Simulation summary

We ran r2SCAN meta-GGA on tetragonal Ga3Fr2 (space group No. 139) and found that its E_above_hull is 10 meV/atom, its D_calc is 6.34 g/cm^3 and its SOC-corrected formation energy is -0.162 eV per atom.
When NbON (space group C2/m) is calculated with r2SCAN meta-GGA, the E_above_hull is 84 meV/atom, the atomization energy per atom is 6.59 eV per atom and the D_calc is 5.07 g/cm^3.
When monoclinic ScBiRb2Te4 (space group No. 10) is calculated with r2SCAN+rVV10, the E_above_hull is 7 meV/atom, the atomization energy per atom is 3.40 eV per atom, the D_calc is 5.39 g/cm^3 and the SOC-corrected formation energy is -1.057 eV per atom.
We ran r2SCAN+rVV10 on triclinic C24H24N10O2Pd (space group No. 2) and found that its E_above_hull is 188 meV/atom, its atomization energy per atom is 5.00 eV per atom and its D_calc is 1.73 g/cm^3.
We ran r2SCAN+U on MgTi3V5O16 (space group P1) and found that its E_above_hull is 80 meV/atom and its D_calc is 4.13 g/cm^3.
We ran r2SCAN meta-GGA on Zn2PaPuO8 (space group Cmmm) and found that its E_above_hull is 87 meV/atom, its atomization energy per atom is 5.42 eV per atom, its D_calc is 7.93 g/cm^3 and its SOC-corrected formation energy is -2.532 eV per atom.
When Na2Cd3Si3O10 (space group C2/c) is calculated with r2SCAN meta-GGA, the E_above_hull is 0.0 meV/atom, the atomization energy per atom is 4.98 eV per atom and the D_calc is 4.51 g/cm^3.
We ran r2SCAN+rVV10 on rhombohedral CdBaK2Br6 (space group No. 146) and found that its E_above_hull is 82 meV/atom, its atomization energy per atom is 3.23 eV per atom and its D_calc is 3.67 g/cm^3.
We ran r2SCAN+U+rVV10 on RbTiI3 (space group P1) and found that its E_above_hull is 0.0 meV/atom, its D_calc is 4.38 g/cm^3 and its SOC-corrected formation energy is -1.283 eV per atom.
We ran r2SCAN+rVV10 on Ag2HgSnS4 (space group Pmn21) and found that its E_above_hull is 17 meV/atom, its atomization energy per atom is 3.15 eV per atom, its D_calc is 5.67 g/cm^3 and its SOC-corrected formation energy is -0.293 eV per atom. Measurements on Ag2HgSnS4 (orthorhombic) find a density of 5.774 g/cm³ (calculated from lattice parameters, X-ray).
When Ag2Mg(SeO3)2 (space group C2/m) is calculated with r2SCAN meta-GGA, the E_above_hull is 78 meV/atom, the atomization energy per atom is 3.73 eV per atom and the D_calc is 5.73 g/cm^3.
When CsRbTiS3 (space group C2/m) is calculated with r2SCAN+rVV10, the E_above_hull is 23 meV/atom, the atomization energy per atom is 4.24 eV per atom and the D_calc is 3.10 g/cm^3.
When triclinic C12H8BrCuN2 (space group No. 2) is calculated with r2SCAN+rVV10, the E_above_hull is 307 meV/atom, the atomization energy per atom is 5.18 eV per atom and the D_calc is 1.96 g/cm^3.
We ran r2SCAN+rVV10 on PtTeIBr (space group P21/m) and found that its E_above_hull is 3 meV/atom, its atomization energy per atom is 3.24 eV per atom, its D_calc is 7.90 g/cm^3 and its SOC-corrected formation energy is -0.319 eV per atom.
We ran r2SCAN meta-GGA on metavariscite AlPO4·2H2O and found that its E_above_hull is 0.0 meV/atom, its atomization energy per atom is 4.75 eV per atom and its D_calc is 2.52 g/cm^3. Measurements on it find a density of 2.54 g/cm³ (metavariscite, specific gravity of mineral).
We ran r2SCAN+rVV10 on triclinic C14H10Hg2S2 (space group No. 2) and found that its E_above_hull is 397 meV/atom, its atomization energy per atom is 4.71 eV per atom, its D_calc is 3.21 g/cm^3 and its SOC-corrected formation energy is 0.244 eV per atom.
We ran r2SCAN+U+rVV10 on monoclinic Co2TlSbCl8 (space group No. 12) and found that its E_above_hull is 101 meV/atom, its D_calc is 3.65 g/cm^3 and its SOC-corrected formation energy is -0.949 eV per atom.
We ran r2SCAN meta-GGA on triclinic Nb5Ba16N19 (space group No. 2) and found that its E_above_hull is 0.0 meV/atom, its atomization energy per atom is 5.02 eV per atom and its D_calc is 5.74 g/cm^3.
When tetragonal thallium tetracyanoborate (space group No. 88) is calculated with r2SCAN meta-GGA, the E_above_hull is 487 meV/atom, the atomization energy per atom is 5.58 eV per atom, the D_calc is 2.98 g/cm^3 and the SOC-corrected formation energy is 0.227 eV per atom. Measurements on it find a density of 2.895 g/cm³ (tetragonal, calculated from X-ray cell).
We ran r2SCAN+rVV10 on triclinic C14H8Br2N2O2Re (space group No. 2) and found that its E_above_hull is 247 meV/atom, its atomization energy per atom is 5.45 eV per atom, its D_calc is 2.73 g/cm^3 and its SOC-corrected formation energy is -0.173 eV per atom.
When orthorhombic silicon(IV) selenide (space group No. 36) is calculated with r2SCAN+rVV10, the E_above_hull is 50 meV/atom, the atomization energy per atom is 3.86 eV per atom and the D_calc is 4.04 g/cm^3. Experiment gives SiSe2 (phase not stated) a cohesive energy of 3.61 eV per atom (heats of formation) and a density of 3.665 g/cm³.
When KAgYBr6 (space group C2) is calculated with r2SCAN+rVV10, the E_above_hull is 53 meV/atom, the atomization energy per atom is 3.39 eV per atom and the D_calc is 3.90 g/cm^3.
We ran r2SCAN+rVV10 on triclinic C11H15Cl2NO6 (space group No. 2) and found that its E_above_hull is 274 meV/atom, its atomization energy per atom is 4.54 eV per atom and its D_calc is 1.68 g/cm^3.
We ran r2SCAN meta-GGA on Rb2Li2CeO4 (space group C2/m) and found that its E_above_hull is 0.0 meV/atom, its atomization energy per atom is 4.60 eV per atom and its D_calc is 4.70 g/cm^3.